{"compound": "NbGaO3", "space_group": "Pc", "method": "PET-MAD, harmonic, at constant volume, on a structure that the potential relaxed and DFT didn't", "harmonic heat capacity at 298 K by a learned potential [J/(mol K)]": 98.0}
{"compound": "FeGeS2", "space_group": "C222", "method": "PET-OMat, harmonic, at constant volume, on a structure that the potential relaxed and DFT didn't", "harmonic heat capacity at 298 K by a learned potential [J/(mol K)]": 91.6}
{"compound": "Sr2SbF", "space_group": "P4/nmm", "method": "PET-MAD, harmonic, at constant volume, on a structure that the potential relaxed and DFT didn't", "harmonic heat capacity at 298 K by a learned potential [J/(mol K)]": 95.2}
{"compound": "WMnSrO6", "space_group": "P312", "method": "PET-OMat, harmonic, at constant volume, on a structure that the potential relaxed and DFT didn't", "harmonic heat capacity at 298 K by a learned potential [J/(mol K)]": 169.2}
{"compound": "Ba3V2O8", "space_group": "R-3m", "method": "a learned potential, harmonic, at constant volume, without any electrons' part, on a structure that the potential relaxed and DFT didn't", "harmonic heat capacity at 298 K by a learned potential [J/(mol K)]": 254}
{"compound": "Li4Zn3S5", "space_group": "P-4m2", "method": "a learned potential, harmonic, at constant volume, without any electrons' part, on a structure that the potential relaxed and DFT didn't", "harmonic heat capacity at 298 K by a learned potential [J/(mol K)]": 257}
{"compound": "Al25Cu6Co21Ge2", "space_group": "R-3m", "method": "a learned potential, harmonic, at constant volume, without any electrons' part, on a structure that the potential relaxed and DFT didn't", "harmonic heat capacity at 298 K by a learned potential [J/(mol K)]": 1188}
{"compound": "GaMg15Ca7LiO24", "space_group": "P3m1", "method": "a learned potential, harmonic, at constant volume, without any electrons' part, on a structure that the potential relaxed and DFT didn't", "harmonic heat capacity at 298 K by a learned potential [J/(mol K)]": 922}
{"compound": "NiSi2O5", "space_group": "P2/c", "method": "PET-OMat, harmonic, at constant volume, on a structure that the potential relaxed and DFT didn't", "harmonic heat capacity at 298 K by a learned potential [J/(mol K)]": 130.4}
{"compound": "TlMg31Ge16", "space_group": "I-43m", "system": "element: Tl", "method": "a learned potential, harmonic, at constant volume, without any electrons' part, on a structure that the potential relaxed and DFT didn't", "harmonic heat capacity at 298 K by a learned potential [J/(mol K)]": 1109}
{"compound": "In3La7O2", "space_group": "Cmmm", "method": "a learned potential, harmonic, at constant volume, without any electrons' part, on a structure that the potential relaxed and DFT didn't", "harmonic heat capacity at 298 K by a learned potential [J/(mol K)]": 286}
{"compound": "Hg3BeS4", "space_group": "Pmn21", "method": "PET-MAD, harmonic, at constant volume, on a structure that the potential relaxed and DFT didn't", "harmonic heat capacity at 298 K by a learned potential [J/(mol K)]": 178.4}
{"compound": "Ba2MnF7", "space_group": "C2/c", "method": "PET-OMat, harmonic, at constant volume, on a structure that the potential relaxed and DFT didn't", "harmonic heat capacity at 298 K by a learned potential [J/(mol K)]": 222}
{"compound": "Sn5Ba9Br16", "space_group": "R-3m", "method": "a learned potential, harmonic, at constant volume, without any electrons' part, on a structure that the potential relaxed and DFT didn't", "harmonic heat capacity at 298 K by a learned potential [J/(mol K)]": 735}
{"compound": "BaLa2Ga2As4", "space_group": "Pc", "method": "PET-MAD, harmonic, at constant volume, on a structure that the potential relaxed and DFT didn't", "harmonic heat capacity at 298 K by a learned potential [J/(mol K)]": 216.0}
{"compound": "ScCu3O3", "space_group": "P2/c", "method": "PET-MAD, harmonic, at constant volume, on a structure that the potential relaxed and DFT didn't", "harmonic heat capacity at 298 K by a learned potential [J/(mol K)]": 142.1}
{"compound": "AlSnO2", "space_group": "P1", "method": "PET-MAD, harmonic, at constant volume, on a structure that the potential relaxed and DFT didn't", "harmonic heat capacity at 298 K by a learned potential [J/(mol K)]": 73.6}
{"compound": "AlCoB", "space_group": "P-62m", "method": "PET-MAD, harmonic, at constant volume, on a structure that the potential relaxed and DFT didn't", "harmonic heat capacity at 298 K by a learned potential [J/(mol K)]": 57.0}
{"compound": "Ba3YWAs5", "space_group": "P-1", "method": "PET-MAD, harmonic, at constant volume, on a structure that the potential relaxed and DFT didn't", "harmonic heat capacity at 298 K by a learned potential [J/(mol K)]": 240}
{"compound": "W6Ge", "space_group": "P4/nmm", "method": "PET-MAD, harmonic, at constant volume, on a structure that the potential relaxed and DFT didn't", "harmonic heat capacity at 298 K by a learned potential [J/(mol K)]": 166.6}
{"compound": "La2TiAu4O2", "space_group": "I4/mmm", "method": "PET-OMat, harmonic, at constant volume, on a structure that the potential relaxed and DFT didn't", "harmonic heat capacity at 298 K by a learned potential [J/(mol K)]": 210.6}
{"compound": "CrPtYO5", "space_group": "P212121", "method": "PET-OMat, harmonic, at constant volume, on a structure that the potential relaxed and DFT didn't", "harmonic heat capacity at 298 K by a learned potential [J/(mol K)]": 150.4}
{"compound": "CuMo2O7", "space_group": "P-1", "method": "a learned potential, harmonic, at constant volume, without any electrons' part, on a structure that the potential relaxed and DFT didn't", "harmonic heat capacity at 298 K by a learned potential [J/(mol K)]": 183}
{"compound": "Ti3FeLaBa3O12", "space_group": "R3m", "method": "a learned potential, harmonic, at constant volume, on a structure that the potential relaxed and DFT didn't", "harmonic heat capacity at 298 K by a learned potential [J/(mol K)]": 402}